Computed values

* Li₃HoBi₂S₆ (C2/m): r2SCAN meta-GGA electron effective mass me* at 2° from a 0.34 m_e, electron m* (∥ b) 0.37 m_e, electron effective mass at 2° from the normal to the ab plane 4.5 m_e
* C₁₇H₁₂FNO₃ (P2₁): r2SCAN+rVV10 electron mass 5° off the c-axis 4.4 m_e, electron mass in a direction 5° away from the perpendicular to the b–c plane 11 m_e, electron m* (∥ b) 30 m_e